## cubic perovskite caesium calcium fluoride (Pm-3m), Cs_i
r2SCAN with HSE06 band edges results
remark: further charges may be stable
number of unpaired electrons in the +1 charge state: 0.00
number of unpaired electrons in the 0 charge state: 1

## AlIn3As4 (P-43m), As_i
r2SCAN+rVV10 with HSE06 band edges results
remark: further charges may be stable
number of unpaired electrons in the +3 charge state: 0.00
number of unpaired electrons in the +1 charge state: 0.00
number of unpaired electrons in the 0 charge state: 1

## TlLi5O4 (P42/nmc), N_O, 8g (0.25, 0.64, 0.02)
r2SCAN with HSE06 band edges results
number of unpaired electrons in the +3 charge state: 0.00
number of unpaired electrons in the +1 charge state: 2
number of unpaired electrons in the 0 charge state: 1
number of unpaired electrons in the -1 charge state: 0.00

## stannite InZn2CuSe4, Cr_Zn
r2SCAN with HSE06 band edges results
number of unpaired electrons in the +2 charge state: 2
number of unpaired electrons in the +1 charge state: 3
number of unpaired electrons in the 0 charge state: 4

## GaZn2AgSe4 (I-42m), Ag_Zn
r2SCAN with HSE06 band edges results
number of unpaired electrons in the 0 charge state: 1
number of unpaired electrons in the -1 charge state: 0.00

## cadmium diphosphide (Pna21), O_P, at (0.01, 0.73, 0.15), Wyckoff 4a
r2SCAN with HSE06 band edges results
number of unpaired electrons in the +1 charge state: 0.00
number of unpaired electrons in the 0 charge state: 1
number of unpaired electrons in the -1 charge state: 0.00

## GaCa6N5 (P63/mcm), C_N, 6g (0.7, 0, 0.25)
r2SCAN with HSE06 band edges results
number of unpaired electrons in the +1 charge state: 2
number of unpaired electrons in the 0 charge state: 1
number of unpaired electrons in the -1 charge state: 0.00

## BeCu2SiSe4 (I-42m), P_Si
r2SCAN with HSE06 band edges results
number of unpaired electrons in the +1 charge state: 0.00
number of unpaired electrons in the 0 charge state: 1
number of unpaired electrons in the -1 charge state: 0.00

## Al2Cu2SeS3 (C2), Mg_Al
r2SCAN with HSE06 band edges results
number of unpaired electrons in the 0 charge state: 1
number of unpaired electrons in the -1 charge state: 0.00

## barium zinc diphosphate (P-1), K_Ba
r2SCAN with HSE06 band edges results
remark: further charges may be stable
number of unpaired electrons in the 0 charge state: 1
number of unpaired electrons in the -1 charge state: 0.00

## rock-salt magnesium monoxide, Zr_Mg
r2SCAN with HSE06 band edges results
number of unpaired electrons in the +2 charge state: 0.00
number of unpaired electrons in the +1 charge state: 1
number of unpaired electrons in the 0 charge state: 2

## ZnSr2S3 (Pnma), La_Sr, 4c (0.08, 0.25, 0.21)
r2SCAN with HSE06 band edges results
remark: further charges may be stable
number of unpaired electrons in the +1 charge state: 0.00
number of unpaired electrons in the 0 charge state: 1

## ZnMoTeO6 (P21212), interstitial O
r2SCAN+rVV10 with HSE06 band edges results
number of unpaired electrons in the +2 charge state: 0.00
number of unpaired electrons in the +1 charge state: 1
number of unpaired electrons in the 0 charge state: 0.00
number of unpaired electrons in the -2 charge state: 0.00

## zircon-type LuVO4 (I41/amd), interstitial H
r2SCAN with HSE06 band edges results
number of unpaired electrons in the +1 charge state: 0.00
number of unpaired electrons in the 0 charge state: 1